Simulation summary

| Compound | Space group | Case | experiment | Theory | Remark | Result |
|---|---|---|---|---|---|---|
| CsK2InCl4 | #10 | - | - | HSE06 | - | calculated smallest direct gap 4.466 eV |
| stannite-type CuMn2InSe4 | - | - | - | PBEsol | - | magnetic moment 0.00 μB per atom |
| cubic Y2O3 | Ia-3 | Ca on Y's site next to Ge on Y's site | - | HSE06 | the host may rearrange around Ca_Y(+1) | binding energy (positive if they attract) (Fermi level at the host's own trapped hole's level) 0.94 eV |
| Y2Rh6BC | #225 | - | - | r2SCAN | - | mean on site force constant (Y) 132 N/m; mean on site force constant (Rh) 156 N/m; mean on site force constant (B) 189 N/m; mean on site force constant (C) 176 N/m |
| ZrIn2 | #141 | - | - | r2SCAN | - | mean interband ε2 from 800 to 2500 nm 34 |
| Ti2VB2 | #127 | - | - | r2SCAN | - | phonon-limited resistivity at 300 K 25.6 μΩ cm |
| TlHg2PdBr8 | P-1 | - | - | r2SCAN+rVV10 | - | hole mass (at 12° from the normal to the ac plane) 2.4 m_e; hole mass (at 8° from the normal to the ab plane) 3.7 m_e; hole mass (at 13° from a) 10 m_e |
| ZrInAl | #141 | - | - | r2SCAN | - | absorption of a small sphere in water (400 to 700 nm) 13 μm²/μm³; absorption of a small sphere in water (700 to 1350 nm) 4.9 μm²/μm³ |
| C24H20I2N4O10 | #2 | - | - | r2SCAN+rVV10 | - | hole mass (along [110]) 0.46 m_e |
| GaS (gallium(II) sulfide) | #12 | - | GaS (hexagonal, P63/mmc): Debye temperature 215 K | r2SCAN+rVV10 | - | highest phonon frequency 378 cm-1; mean phonon frequency 219 cm-1; Debye temperature of the mean phonon frequency 420 K; widest phonon gap 34 cm-1; zero point energy 40.8 meV/atom; isochoric specific heat at 298 K 0.440 J/(g K) |
| RbMo(SO4)2 | #147 | at 300 K | - | r2SCAN+U | - | cubic forces at classical thermal displacements percent of harmonic 13 |
| Zr2N2Po | #194 | (0001) surface | - | the study of adsorption in HSE06 (starting from r2SCAN's structures) | - | adsorption energy of H by HSE06 -0.56 eV |
| Zn2PtO4 | #74 | at 300 K | - | r2SCAN | - | median free path (heat carriers) 150 nm; median speed (heat carriers) 2.8 km/s; median lifetime (heat carriers) 45 ps |
| Ru2IrO5 | #83 | - | - | r2SCAN | - | magnetic moment 0.07 μB per atom |
| CdAs2 (cadmium diarsenide) | #98 | -4.5% biaxial strain in the (110) plane | - | HSE06 | - | strain normal to the (110) plane 2.817 % |
| CsLiHgS2 | #67 | barium incorporated on the cesium sublattice, in the growth that favours it most | - | r2SCAN+rVV10 with HSE06 band edges | - | formation energy with Fermi level at valence band top (charge +1) -0.65 eV; formation energy with Fermi level at valence band top (charge -1) 4.55 eV |
| FrGa3 | I-4m2 | - | - | r2SCAN | - | mean Bader basin volume (Fr) 36.6 Å³; mean Bader basin volume (Ga) 23.8 Å³ |
| FeTaTe3 | #11 | - | - | r2SCAN+rVV10 | without LO-TO splitting | highest zone-center phonon 269 cm⁻¹ |
| VRuPt2 | #123 | - | - | r2SCAN | - | interband ε2 (0.5 eV) 41; interband ε2 (0.75 eV) 39; interband ε2 (1 eV) 41; interband ε2 (1.25 eV) 41; interband ε2 (1.5 eV) 44; interband ε2 (2 eV) 47 |
| TiTa4Mo5 | #123 | (1 1 0) surface, 6.8 Å film | - | HISS | doubtful: it includes the strain energy of another functional's geometry | surface energy 3.03 J/m² |
| Sr2Sn | #62 | tin self-interstitial, in the growth that favours it most | - | r2SCAN with HSE06 band edges | - | formation energy with Fermi level in mid gap 1.85 eV |
| film of VNi2Ga on AlSb(001) | - | - | - | r2SCAN with HSE06 band edges | this method failed its lab check | electron barrier 0.98 eV; hole barrier 0.59 eV |
| KCaUBr6 | #163 | - | - | r2SCAN+U | - | sizes of spin moments (with spin-orbit coupling, U) 2.68 μB; net spin moment (with spin-orbit coupling) 2.90 μB per formula unit |
| CsSr2Cl5 | #71 | - | - | r2SCAN+rVV10 | - | mean Bader charge (Cs) 0.88 e; mean Bader charge (Sr) 1.62 e; mean Bader charge (Cl) -0.82 e |
| amorphous TeO2 | - | interstitial Cu | - | HSE06 | this method failed its lab check; a learned potential made the glass | standard deviation over sites of the transition level above valence band (+2/+1) 0.17 eV; standard deviation over sites of the transition level above valence band (+1/0) 0.27 eV; standard deviation over sites of the transition level above valence band (0/-1) 0.28 eV; standard deviation over sites of the transition level above valence band (+1/-1) 0.10 eV |
| MgCdGe2BiAs3 | #1 | - | - | LDA | - | energy of mixing from MgCdGe2As4 and MgCdGe2Bi4 in the I-4 structure 17.80 meV/atom |
| La6Cu2SiGeSe14 | P3 | - | - | PET-MAD-S 1.6 (machine-learned potential) | - | lowest optical phonon at the zone centre (negative if imaginary) 33.00 cm⁻¹ |
| Cs2KUSe4 | #10 | - | - | r2SCAN+rVV10 | - | sizes of spin moments (with spin-orbit coupling, U) 1.20 μB |
| Sr3IrO6 | #225 | on the lattice of Ba3IrO6 | - | PBEsol | - | density of states within about 0.2 eV of the Fermi level 0.365 states/eV per atom; spin polarisation near the Fermi level 26.51 %; largest spin moment on one atom 1.386 μB |
| orthorhombic Sb2Se3 | Pnma | Sn on Sb's site, site 4c at 0.36 0.25 0.96 | - | r2SCAN+rVV10 with HSE06 band edges | further charges may be stable | emission width at 300 K (electron capture at charge 0) 0.32 eV |
| Sc2SbTe | #194 | (10-11) surface, outermost layer half a plane of Sb, subsurface Te | - | r2SCAN+rVV10 | - | outer atoms move out from slab middle (Sb) 0.13 Å |
| KCu4AsS4 | P21 | interstitial S, in the growth that favours it most | - | r2SCAN with HSE06 band edges | further charges may be stable | formation energy with Fermi level in mid gap 1.42 eV |